compound & symmetry & case & method & remark & result \\
\hline
trigonal Cs$_{3}$RbSc$_{2}$Br$_{9}$ & No. 164 & - & r²SCAN+rVV10 & - & volume 37.2 A^3/atom \\
delta-tungsten trioxide & - & at a temperature of 600 K & DFT-r2SCAN & - & 50% thermal conductivity accumulation frequency at 100 nm grain size 88 cm-1; 90% thermal conductivity accumulation frequency at 100 nm grain size 385 cm-1 \\
monoclinic CsCu$_{2}$Sc$_{3}$Se$_{6}$ & No. 12 & - & DFT-r2SCAN & - & volume 24.4 A^3/atom \\
tetragonal Ag$_{2}$ZrF$_{6}$ & No. 136 & (101) surface, terminated by AgF over F, from the bulk band edges & DFT-HSE06 & - & valence band maximum below the vacuum level 7.58 eV \\
LiMoO2 & Cmc21 & - & r²SCAN+U & - & D$_{calc}$ 5.06 g/cm^3; decomposition energy ΔE$_{d}$ (compound minus competing phases) 21 meV per atom \\
trigonal Na$_{2}$Tl$_{3}$RhF$_{9}$ & No. 164 & - & DFT-HSE06 & - & calculated energy gap 0.78 eV \\
cubic NiAgAs & No. 216 & - & optB88-vdW & - & ΔH$_{f}$ 0.16 eV atom⁻¹ \\
NaLiIn2Se4 & I-4 & on the lattice of NaLiGa2Se4 & DFT-r2SCAN & without LO-TO splitting & highest optical phonon frequency at Γ 379 cm-1 \\